compound	symmetry	system	method	remark	result	experimental value
KCu2As	P4/nmm	-	r2SCAN meta-GGA	-	density 4.27 g/cm³; energy above competing phases 43 meV/atom	-
monoclinic ZrS3	P21/m	(001) biaxial strain, ε = +1%	GFN1-xTB (tight binding)	doubtful: it relaxed to a cell whose proportions differ from the given one's by over 8%	lowest optical phonon at the zone centre (negative if imaginary) 78.32 cm⁻¹	-
orthorhombic HfSi	Cmcm	-	phonons alone in PBEsol, at 300 K	-	mean free path of electrons at 300 K 21.1 nm	-
PbBiHg2F7	P1	-	HSE06 hybrid DFT	-	electronic permittivity 2.93; lowest optical vibration at Γ 34 cm⁻¹; highest vibration at Γ, with the longitudinal shift 463 cm⁻¹	-
orthorhombic Si2ON2	Cmc21	-	r2SCAN+rVV10	-	density 2.83 g/cm³; energy above competing phases -17 meV/atom	density = 2.84 g/cm³ (sinoite)
Cu3Ru4O12	Im-3	no spin	r2SCAN meta-GGA	-	bulk modulus 255 GPa	-
trigonal InSiHS	P-3m1	-	evGW0	-	calculated band gap 1.94 eV	-
monoclinic CsBiO2	C2/c	-	GGA-PBE	-	formation energy -1.33 eV/atom	-
triclinic Sb3AsO6	P-1	-	r2SCAN meta-GGA	-	formation energy -1.36 eV/atom	-
orthorhombic K3CuSi4	Ama2	-	r2SCAN meta-GGA	-	volume 29.6 Å³/atom	-
trigonal Zr2NbCN2	P3m1	-	PET-OMAD-S (machine-learned potential)	-	elastic constant C44 184.9 GPa; Poisson's ratio (Hill average) 0.254; longitudinal speed of sound in a polycrystal 7.651 km/s; transverse speed of sound in a polycrystal 4.394 km/s; elastic Debye temperature 642.2 K	-
rhombohedral Tl3AsS3	R3m	-	r2SCAN+rVV10	-	density 7.05 g/cm³; cohesive energy 3.16 eV/atom	density = 7.18 g/cm³ (ellisite, calculated from X-ray cell)